First-principles data

At the r2SCAN level, half-Heusler LiGaSi (remark: signs depend on the cell's orientation) shows a clamped-ion electro-optic coefficient r41 of -0.74 pm/V. At the r2SCAN and r2SCAN+rVV10 level, cinnabar-type HgTe (remark: signs depend on the cell's orientation) shows a clamped-ion electro-optic coefficient r11 of 0.81 pm/V and a clamped-ion electro-optic coefficient r41 of 0.00 pm/V.